{"formula": "Li4Mn2Si3O10", "sg": "C2/c", "xc": "derived from the RPA on the spins' coupling (on r2SCAN+U's orbitals)", "remark": "too small to rank the orders", "energy gain of the best antiparallel spin arrangement over parallel alignment in the random phase approximation [meV per magnetic atom]": 2}